First-principles data

crystal	symmetry	method	result
NiGdAs	P6_3/mmc, hexagonal	DFT-PBE	unit cell volume (6 atoms) 112.9 Å³; volume per atom 18.81 Å³
BaSiP2O8	C2/m, monoclinic	DFT-r2SCAN	unit cell volume (24 atoms) 300.0 Å³
InCdPdPt	Pmmm, orthorhombic	DFT-r2SCAN	unit cell volume (Z = 1) 69.44 Å³; volume per atom 17.36 Å³
FeOsP4	P2/m, monoclinic	DFT-HSE06	unit cell volume (6 atoms) 81.11 Å³